DFT results

At the r2SCAN meta-GGA level, bismuth orthophosphate [I4_1/amd] shows an energy of formation of -2.06 eV per atom. Measurements on BiPO4 (monoclinic, P21/c) find a formation enthalpy of -1173 kJ/mol, or -2.026 eV/atom. According to r2SCAN+U, Fe8Si3O16 [Pm] has an energy of formation of -2.07 eV per atom.